compound; space group; functional; unit-cell volume [Å³]; number of atoms in the cell
MgTa2S4; #58; DFT-PBEsol; 245.4; 14